ZnSe (Fm-3m) by DFT-PBEsol => density of states within about 0.2 eV of the Fermi level 0.291 states/eV per atom, mean Fermi velocity 5.081 10⁵ m/s, shear modulus (Hill average) 38.27 GPa, Young's modulus (Hill average) 99.66 GPa, energy relative to the wurtzite structure 252.4 meV/atom, Poisson's ratio (Hill average) 0.302; vs measured: ZnSe (F-43m): shear modulus 28.5 GPa (polycrystal), Young's modulus 69 GPa; ZnSe (zinc blende, F-43m): Poisson's ratio 0.28
V3Mo3P2 (I222) by DFT-r2SCAN => spin polarisation of the current, negative for the minority spin 0.0 %, lowest plasma frequency of any direction 1.57 eV, highest plasma frequency of any direction 2.23 eV, resistivity times mean free path 33.0 10⁻¹⁶ Ω m², resistivity times mean free path, along the best axis 22.3 10⁻¹⁶ Ω m², resistivity times mean free path, along the worst axis 46.6 10⁻¹⁶ Ω m²
Mg4ScPS4 (Pm) by DFT-r2SCAN => computed least direct gap 0.65 eV
Li3Ca4RhN4 (Cmmm) by DFT-r2SCAN => phonon-limited resistivity at 300 K along the best direction in r2SCAN 4.26 μΩ cm, ratio of the highest to the lowest resistivity by direction in r2SCAN 88.17, phonon-limited resistivity at 77 K by Ziman's formula in r2SCAN 1.02 μΩ cm, rise of the phonon-limited resistivity with temperature at 300 K 0.471 % per K, Drude lifetime of the electrons at 300 K in r2SCAN 45.1 fs, plasma energy in r2SCAN 2.97 eV
calcium copper oxide (Ca2Cu3O5) (Immm) by DFT-PBE => formation energy -1.48 eV per atom
TiCoCuAl (P4mm) by DFT-PBE => density of states within about 0.2 eV of the Fermi level 0.729 states/eV per atom, mean Fermi velocity 2.803 10⁵ m/s
tetragonal Sr2NiWO6 by r2SCAN+U => magnetic moment 0.00 μB per atom
Cs(PF6)Ar2 (Fm-3m) by r2SCAN0 => magnetic moment 0.00 μB per atom
LaOF (F-43m) by DD-r2SCANH with spin-orbit coupling => excess of the least direct gap over the band gap by DD-r2SCANH 0.00 eV
Pb(HCO2)2 (Imm2) by DFT-r2SCAN => volume 12.2 Å³ per atom
intermetallic Cs3In4Ga5 (I-4m2) by DFT-r2SCAN => magnetic moment 0.00 μB per atom
NaLu2AgO4 (P-3m1) by DFT-r2SCAN => density 7.91 g/cm³, energy above competing phases 7 meV/atom, cohesive energy 5.76 eV/atom